At the r2SCAN+rVV10 with HSE06 band edges level, As on S's site in orpiment (As2S3) in P21/c (site 4e at 0.06 0.71 0.12, in the growth that favours it most) (remark: further charges may be stable) shows a formation energy with Fermi level at valence band top (charge +3) of -0.08 eV, a formation energy with Fermi level at valence band top (charge +2) of 0.39 eV, a formation energy with Fermi level at valence band top (charge +1) of 0.71 eV, a formation energy with Fermi level at valence band top (charge 0) of 1.19 eV and a formation energy with Fermi level at valence band top (charge -1) of 2.57 eV.

According to r2SCAN+rVV10 with HSE06 band edges, C on P's site in In2AsP in I-42d (in the growth that favours it most) has a formation energy with Fermi level at valence band top (charge 0) of 2.90 eV and a formation energy with Fermi level at valence band top (charge -1) of 2.92 eV.

According to r2SCAN with HSE06 band edges, zinc on the mercury site (ZnHg) in Hg2ZnS3 in Cmc21 (at the defect's most favorable μ limit) has a formation energy with Fermi level at valence band top (charge +2) of 0.81 eV and a formation energy with Fermi level at valence band top (charge 0) of 0.04 eV.

At the r2SCAN with HSE06 band edges level, a vacancy on the oxygen sublattice (VO) in BaTi4O9 in Pmmn (4e position (0.25, 0.6, 0.94), grown under conditions most conducive to this defect) (remark: further charges may be stable) shows a formation energy with Fermi level at valence band top (charge +2) of -5.73 eV and a formation energy with Fermi level at valence band top (charge +1) of -2.08 eV.

According to r2SCAN with HSE06 band edges, an arsenic substitutional on antimony (AsSb) in Nb2Ir2GaSb in I-42d (at the defect's most favorable μ limit) has a formation energy with Fermi level at valence band top (charge 0) of 0.12 eV.

At the r2SCAN+rVV10 with HSE06 band edges level, a vacancy on the phosphorus sublattice (VP) in Ba3SnP3 in P21/c (4e position (0.34, 0.03, 0.08), grown under conditions most conducive to this defect) shows a formation energy with Fermi level at valence band top (charge +1) of 0.12 eV.

According to r2SCAN+rVV10 with HSE06 band edges, a vacancy on the selenium sublattice (VSe) in Zn4Te3Se in P-43m (at the defect's most favorable μ limit) has a formation energy with Fermi level at valence band top (charge +2) of 0.39 eV, a formation energy with Fermi level at valence band top (charge +1) of 1.81 eV and a formation energy with Fermi level at valence band top (charge 0) of 2.32 eV.

According to r2SCAN with HSE06 band edges, a vacancy on the lanthanum sublattice (VLa) in La2O2(SO4) in C2/c (at the defect's most favorable μ limit) has a formation energy with Fermi level at valence band top (charge +2) of 2.24 eV, a formation energy with Fermi level at valence band top (charge +1) of 3.58 eV, a formation energy with Fermi level at valence band top (charge 0) of 4.95 eV, a formation energy with Fermi level at valence band top (charge -2) of 8.83 eV and a formation energy with Fermi level at valence band top (charge -3) of 10.68 eV.

At the r2SCAN with HSE06 band edges level, an aluminum substitutional on germanium (AlGe) in CuGeAsS in R3m (at the defect's most favorable μ limit) shows a formation energy with Fermi level at valence band top (charge 0) of 0.95 eV and a formation energy with Fermi level at valence band top (charge -1) of 1.02 eV.

According to r2SCAN with HSE06 band edges, a phosphorus substitutional on silicon (PSi) in K2Ca6Si4O15 in P2/c (at (0.27, 0.25, 0.93), Wyckoff 4g, synthesis conditions most conducive to this defect) has a formation energy with Fermi level at valence band top (charge +1) of -3.33 eV and a formation energy with Fermi level at valence band top (charge -1) of 8.58 eV.

At the r2SCAN with HSE06 band edges level, La on Cu's site in La3CuGeS7 in P63 (in the growth that favours it most) shows a formation energy with Fermi level at valence band top (charge +2) of -0.12 eV.

According to r2SCAN with HSE06 band edges, strontium on the bismuth site (SrBi) in Sr2Bi2O7 in Imma (4d (0.25, 0.25, 0.75), μi fixed by equilibrium with the decomposition products) (remark: further charges may be stable) has a formation energy with Fermi level at valence band top (charge 0) of 4.60 eV, a formation energy with Fermi level at valence band top (charge -1) of 6.10 eV and a formation energy with Fermi level at valence band top (charge -3) of 9.22 eV.

At the r2SCAN+rVV10 with HSE06 band edges level, a hydrogen interstitial (H_i) in Sr3Al2As4 in C2/c (at the defect's most favorable μ limit) shows a formation energy with Fermi level at valence band top (charge +1) of 0.95 eV and a formation energy with Fermi level at valence band top (charge -1) of 1.66 eV.

At the r2SCAN+rVV10 with HSE06 band edges level, an aluminum substitutional on zinc (AlZn) in Zn2TeSe in Cm (2a site, fractional coordinates 0, 0, 0, growth limit where the defect forms most readily) shows a formation energy with Fermi level at valence band top (charge +1) of -0.87 eV, a formation energy with Fermi level at valence band top (charge 0) of 1.22 eV and a formation energy with Fermi level at valence band top (charge -1) of 4.01 eV.

At the r2SCAN with HSE06 band edges level, a vacancy on the ruthenium sublattice (VRu) in marcasite-type RuP2 in Pnnm (at the defect's most favorable μ limit) shows a formation energy with Fermi level at valence band top (charge +4) of 3.48 eV, a formation energy with Fermi level at valence band top (charge +3) of 3.08 eV and a formation energy with Fermi level at valence band top (charge +2) of 2.84 eV.

According to r2SCAN with HSE06 band edges, a phosphorus substitutional on arsenic (PAs) in Ti2Ru3As2 in R3m (3a site, fractional coordinates 0, 0, 0.25, growth limit where the defect forms most readily) has a formation energy with Fermi level at valence band top (charge 0) of 0.42 eV.

At the r2SCAN with HSE06 band edges level, N on O's site in Zn2SnO4 in P4122 (site 8d at 0.26 0.48 0.99, in the growth that favours it most) shows a formation energy with Fermi level at valence band top (charge +1) of 2.13 eV, a formation energy with Fermi level at valence band top (charge 0) of 2.80 eV and a formation energy with Fermi level at valence band top (charge -1) of 4.78 eV.

At the r2SCAN with HSE06 band edges level, an arsenic substitutional on oxygen (AsO) in ZrO2 in Pca21 (4a site, fractional coordinates 0.13, 0.43, 0.36, growth limit where the defect forms most readily) (remark: further charges may be stable) shows a formation energy with Fermi level at valence band top (charge +3) of -3.38 eV, a formation energy with Fermi level at valence band top (charge +2) of -0.65 eV, a formation energy with Fermi level at valence band top (charge +1) of 1.81 eV, a formation energy with Fermi level at valence band top (charge 0) of 4.95 eV and a formation energy with Fermi level at valence band top (charge -1) of 8.19 eV.

According to r2SCAN with HSE06 band edges, interstitial Rb in RbZn2(HPO4)(PO4) in P-1 (in the growth that favours it most) (remark: further charges may be stable) has a formation energy with Fermi level at valence band top (charge +1) of -1.65 eV and a formation energy with Fermi level at valence band top (charge 0) of 3.20 eV.

According to r2SCAN with HSE06 band edges, F on O's site in ZnSb2O6 in P42/mnm (site 8j at 0.3 0.3 0.33, in the growth that favours it most) (remark: further charges may be stable) has a formation energy with Fermi level at valence band top (charge +1) of -2.04 eV and a formation energy with Fermi level at valence band top (charge 0) of 0.70 eV.

According to r2SCAN+rVV10 with HSE06 band edges, a promethium substitutional on cadmium (PmCd) in MgCd2Se2S in Cmc21 (at the defect's most favorable μ limit) has a formation energy with Fermi level at valence band top (charge +1) of -0.76 eV, a formation energy with Fermi level at valence band top (charge 0) of 1.67 eV and a formation energy with Fermi level at valence band top (charge -1) of 4.85 eV.

At the r2SCAN with HSE06 band edges level, a chlorine substitutional on oxygen (ClO) in monoclinic Ga2O3 (Wyckoff position 4i (0.16, 0, 0.61), at the chemical potential limit that most favours the defect) (remark: further charges may be stable) shows a formation energy with Fermi level at valence band top (charge +1) of -1.84 eV and a formation energy with Fermi level at valence band top (charge 0) of 2.31 eV.

According to r2SCAN with HSE06 band edges, zirconium on the lanthanum site (ZrLa) in La2Zr2O7 pyrochlore (at the defect's most favorable μ limit) (remark: further charges may be stable) has a formation energy with Fermi level at valence band top (charge +1) of -3.39 eV, a formation energy with Fermi level at valence band top (charge -1) of 5.43 eV, a formation energy with Fermi level at valence band top (charge -2) of 10.27 eV and a formation energy with Fermi level at valence band top (charge -3) of 14.70 eV.

According to r2SCAN+rVV10 with HSE06 band edges, a vacancy on the gallium sublattice (VGa) in AgGaP2Se6 in P-31c (at the defect's most favorable μ limit) (remark: further charges may be stable) has a formation energy with Fermi level at valence band top (charge -2) of 2.21 eV.

According to r2SCAN+rVV10 with HSE06 band edges, Li on Cd's site in Cu2CdGeTeSe3 in Cm (in the growth that favours it most) has a formation energy with Fermi level at valence band top (charge 0) of 0.57 eV and a formation energy with Fermi level at valence band top (charge -1) of 0.61 eV.

At the r2SCAN with HSE06 band edges level, a native germanium interstitial (Ge_i) in K2NiF4-type Ca2GeO4 (at the defect's most favorable μ limit) shows a formation energy with Fermi level at valence band top (charge +4) of -4.83 eV, a formation energy with Fermi level at valence band top (charge +3) of -1.87 eV, a formation energy with Fermi level at valence band top (charge +2) of -0.04 eV, a formation energy with Fermi level at valence band top (charge 0) of 6.55 eV and a formation energy with Fermi level at valence band top (charge -1) of 10.12 eV.

According to r2SCAN with HSE06 band edges, a silicon substitutional on gallium (SiGa) in hexagonal Ga2S3 in P61 (6a site, fractional coordinates 0.02, 0.36, 0.66, growth limit where the defect forms most readily) has a formation energy with Fermi level at valence band top (charge +1) of -0.76 eV, a formation energy with Fermi level at valence band top (charge -1) of 4.01 eV, a formation energy with Fermi level at valence band top (charge -2) of 7.56 eV and a formation energy with Fermi level at valence band top (charge -3) of 10.30 eV.

According to r2SCAN+rVV10 with HSE06 band edges, a vacancy on the sulfur sublattice (VS) in PtN2S2 in C2/m (in equilibrium with the host's decomposition products) has a formation energy with Fermi level at valence band top (charge +2) of 1.24 eV, a formation energy with Fermi level at valence band top (charge +1) of 1.16 eV, a formation energy with Fermi level at valence band top (charge 0) of 1.82 eV, a formation energy with Fermi level at valence band top (charge -1) of 3.85 eV and a formation energy with Fermi level at valence band top (charge -2) of 6.41 eV.

At the r2SCAN with HSE06 band edges level, a neodymium substitutional on zinc (NdZn) in MgZnS2 in Pmc21 (at the defect's most favorable μ limit) (remark: further charges may be stable) shows a formation energy with Fermi level at valence band top (charge +1) of -0.95 eV, a formation energy with Fermi level at valence band top (charge 0) of 2.46 eV, a formation energy with Fermi level at valence band top (charge -1) of 6.47 eV and a formation energy with Fermi level at valence band top (charge -2) of 10.88 eV.

At the r2SCAN with HSE06 band edges level, a nickel substitutional on vanadium (Ni_V) in Ca2V2O7 in C2/m (at the defect's most favorable μ limit) shows a formation energy with Fermi level at valence band top (charge +1) of 2.32 eV, a formation energy with Fermi level at valence band top (charge 0) of 3.60 eV, a formation energy with Fermi level at valence band top (charge -1) of 5.67 eV and a formation energy with Fermi level at valence band top (charge -2) of 8.28 eV.

At the r2SCAN with HSE06 band edges level, a hydrogen interstitial (H_i) in Cu3PSe4 in I-42m (at the defect's most favorable μ limit) shows a formation energy with Fermi level at valence band top (charge +1) of 1.25 eV and a formation energy with Fermi level at valence band top (charge -1) of 2.18 eV.

According to r2SCAN with HSE06 band edges, a tin substitutional on antimony (SnSb) in Na2Sb4O7 in C2/c (at (0.14, 0.25, 0.68), Wyckoff 8f, defect E_form minimized over allowed chemical potentials) has a formation energy with Fermi level at valence band top (charge 0) of 1.70 eV and a formation energy with Fermi level at valence band top (charge -1) of 3.11 eV.